Calculated properties

Calculations on Al2MoO6 [P-31m] with WC yield a volume of the conventional unit cell of 84.53 Å³, a number of atoms in the cell of 9 and a volume per atom of 9.392 Å³.

With r²SCAN, we obtain for the Mn-Ni-Al compound Mn3NiAl4 [C2/m] a volume of the conventional unit cell of 424.4 Å³ and a number of formula units Z of 4.